Simulation summary

HZO (P4̄m2)
functional: DFT (PBE)
volume of the conventional unit cell (6 atoms): 67.74 Å³

MoPd3 (P63/mmc)
functional: PET-OMat-S (machine-learned potential)
unit cell volume: 121.1 Å³
number of atoms in the cell: 8

NiTi2S2Se2 (Cm)
functional: GFN1-xTB (tight binding)
remark: doubtful: it relaxed to a cell whose proportions differ from the given one's by over 8%
cell volume (Z = 2): 247.1 Å³
volume per atom: 17.65 Å³

Ga₂Sr₂I (R3̄m)
functional: r2SCAN meta-GGA
unit cell volume (hexagonal axes): 460.8 Å³
number of atoms in the cell: 15

MgTi2O5 (Cmc21)
functional: BLYP
volume of the unit cell (Z = 4): 386.0 Å³

Sn₂SSe (R3̄m)
functional: PET-MAD-S 1.6 (machine-learned potential)
cell volume (hexagonal axes): 312.5 Å³
number of formula units Z: 3
volume per atom: 26.04 Å³

4H-germanium (P6₃/mmc)
functional: GFN1-xTB (tight binding)
cell volume V (8 atoms): 195.0 Å³

Cu₄Mg₈Ca (I4/mmm)
functional: r2SCAN meta-GGA
unit-cell volume: 487.8 Å³
number of atoms in the cell: 26

Mg6AgSb (Amm2)
functional: PET-OMat-S (machine-learned potential)
volume of the conventional unit cell (Z = 2): 356.1 Å³

NaGeSb (P63mc)
functional: r2SCAN meta-GGA
cell volume (Z = 2): 167.1 Å³

Pt₃Nb₃Ge₂Si (P6̄2m)
functional: DFT (PBEsol)
unit cell volume (9 atoms): 139.0 Å³

NbZrSi (P3m1)
functional: MACE-MPA-0 (machine-learned potential)
unit cell volume (Z = 1): 58.34 Å³
volume per atom: 19.45 Å³

AlRhTiMg (F4̄3m)
functional: DFT-LDA
volume of the conventional unit cell (Z = 4): 231.6 Å³
volume per atom: 14.47 Å³

SbAsSe₃ (P2₁/c)
functional: r2SCAN+rVV10
unit-cell volume: 551.6 Å³
number of atoms in the cell: 20

TaSbO₄ (Pna2₁)
functional: r2SCAN meta-GGA
cell volume V: 325.2 Å³
number of formula units Z: 4
volume per atom: 13.55 Å³

TaInSr₂O₆ (C2/m)
functional: DFT-LDA
volume of the unit cell: 259.2 Å³
number of atoms in the cell: 20